Q: What does r²SCAN give for BaRh₄Si₄ (I4/m)?
A: The unit cell volume is 313.6 Å³, the number of formula units Z is 2 and the volume per atom is 17.42 Å³.